r2SCAN meta-GGA run on Rb6MgF8 (space group Fm-3m) finished: electric field gradient Vzz at Rb = 8.53 ×10²¹ V/m², asymmetry parameter of the electric field gradient at Rb = 0.64, Rb quadrupolar coupling constant CQ (absolute value) = 27.5 MHz, highest ν_NQR(Rb) = 14.7 MHz, electric field gradient Vzz at Mg = 0.00 ×10²¹ V/m²
PET-OMat-S (machine-learned potential) run on Ga₂WOF₅ (space group I4mm) finished: lowest Γ-point phonon frequency excluding acoustic modes (imaginary reported as negative) = -69.46 1/cm
HSE06 + SOC run on GaN/Al0.125Ga0.875N on AlN(0001) finished: Ec(Al₀.₁₂₅Ga₀.₈₇₅N) - Ec(GaN) = 0.146 eV, calculated bandgap of GaN = 3.325 eV, calculated bandgap of Al₀.₁₂₅Ga₀.₈₇₅N = 3.584 eV
r2SCAN meta-GGA run on RuNiGe (space group Cm) finished: volume-specific absorption cross-section σ_abs/V of a small sphere in H₂O (400–700 nm) = 15 μm²/μm³, volume-specific absorption cross-section σ_abs/V of a small sphere in H₂O (700–1350 nm) = 4.2 μm²/μm³
r2SCAN meta-GGA run on BaO₄ (space group P2₁/c) finished: DOS effective mass md* of the conduction band = 6.2 m0, CB effective density of states at room temperature = 3.8e+20 cm^-3, CB1–CB2 separation within the CBM spin channel = 0.00 eV, separation between the spin-up and spin-down conduction band minima = 3.93 eV, effective mass (holes) = 7.0 m0, density of states effective mass of holes = 5.6 m0
r2SCAN meta-GGA run on Cd₂AgCs₃F₉ (space group P-3m1) finished: electronic density of states at the Fermi level N(EF) = 0.19 per eV per atom
r2SCAN+U run on Cu₂Cs₂Si₈O₁₉ (space group P2₁/m) finished: maximum spin moment within an atomic sphere = 0.73 Bohr magnetons, energy difference E_non-AM − EAM between the most stable non-altermagnetic and altermagnetic orders = -7.3 meV per magnetic atom
PBEsol+DMFT run on Cu2Sb-type AlMnGe, arsenic-for-aluminum substitution (As(Al)), on 1 of 8 sublattice sites finished: long-time d-shell moment in the paramagnet (maximum over sites) = 2.207 Bohr magnetons, largest unscreened (instantaneous) d-shell local moment = 2.765 Bohr magnetons
r2SCAN with HSE06 band edges run on alpha-Al₂O₃, chromium-for-aluminum substitution (Cr(Al)) (remark: further charges may be stable) finished: zero-phonon line (ZPL) for electron capture at q = +1 = 6.12 eV, structural relaxation energy after a defect of charge +1 captures an electron = 1.08 eV, mean phonon energy ħω for electron capture at q = +1 = 94 meV, lower bound on the Huang–Rhys factor S for electron capture in charge state +1 = 11.5, classical barrier for nonradiative electron capture in the +1 charge state = 5.89 eV, free-to-bound emission peak (radiative electron capture, initial q = +1) = 5.04 eV
r2SCAN+rVV10 run on Rb3KS2 (space group P-4m2), at 300 K finished: lattice thermal conductivity = 2.0 W m-1 K-1, isotopically pure lattice thermal conductivity = 2.0 W m-1 K-1, lattice thermal conductivity at a grain size of 100 nm = 1.4 W m-1 K-1, phonon thermal diffusivity = 1.8 mm²/s, constant-volume heat capacity = 1.09 MJ/(m³ K), anharmonic phonon line width in % of frequency (heat-capacity-weighted average) = 4.1
r2SCAN meta-GGA run on CrW₂Te₄Se₂ (space group P3m1) finished: DOS within ~0.2 eV of EF = 0.361 states/eV per atom, spin polarization P close to the Fermi level = 55.46 %, maximum spin magnetic moment on a single atom = 2.842 Bohr magnetons
r2SCAN meta-GGA run on Ni₄NbP₁₆ (space group C2/c) finished: avg. Bader charge (Nb) = 1.39 e, avg. Bader charge (Ni) = 0.23 e, avg. Bader charge (P) = -0.14 e